Computed values

Pt9AgGa2 [P4/mmm] was studied in r2SCAN, where its position of the reflectivity dip equals 700 nm and its R_min at the reflectivity dip equals 62 %.
Within r2SCAN, Al12CoFe [Amm2] is found to have a position of the reflectivity dip of 490 nm and a R_min at the reflectivity dip of 64 %.
Within r2SCAN, Ga3Pt4CaSr2 [P-4m2] is found to have a position of the reflectivity dip of 440 nm and a R_min at the reflectivity dip of 36 %.
Within r2SCAN, MgHfIrZn [F-43m] is found to have a position of the reflectivity dip of 570 nm and a R_min at the reflectivity dip of 32 %.
TaTi3C [C2/m] was studied in r2SCAN, where its position of the reflectivity dip equals 400 nm and its R_min at the reflectivity dip equals 45 %.
Co7Fe9 [Pm-3m] was studied in r2SCAN, where its position of the reflectivity dip equals 490 nm and its R_min at the reflectivity dip equals 51 %.
Within r2SCAN, Zn2Ru4HfGe [P4/mmm] is found to have a position of the reflectivity dip of 570 nm and a R_min at the reflectivity dip of 40 %.
Within r2SCAN, BiSn3Au4 [Cmmm] is found to have a position of the reflectivity dip of 590 nm and a R_min at the reflectivity dip of 79 %.
InAu2Te [P4/mmm] was studied in r2SCAN, where its position of the reflectivity dip equals 600 nm and its R_min at the reflectivity dip equals 65 %.
Within r2SCAN, In2Ca6O [Fm-3m] is found to have a position of the reflectivity dip of 480 nm and a R_min at the reflectivity dip of 44 %.
Ti4SiC2 [Cmcm] was studied in r2SCAN, where its position of the reflectivity dip equals 660 nm and its R_min at the reflectivity dip equals 43 %.
NiTeF2 [R-3m] was studied in r2SCAN+U+rVV10, where its position of the reflectivity dip equals 570 nm and its R_min at the reflectivity dip equals 27 %.